DFT results

Task: estimate the optB88-vdW result for demicheleite-(Cl) (BiSCl) (Pnma).
Answer: cell volume (12 atoms) 314.6 Å³

Task: estimate the HSE06 result for Ba2RuHgN (P4/mmm).
Answer: cell volume V 128.9 Å³, number of formula units Z 1 and volume per atom 25.78 Å³

Task: estimate the r2SCAN result for NiAu4 (I4/mmm).
Answer: unit cell volume (Z = 2) 160.9 Å³ and volume per atom 16.09 Å³

Task: estimate the MACE-MPA-0 (machine-learned potential) result for niobium (Pm-3n).
Answer: volume of the conventional unit cell (8 atoms) 150.2 Å³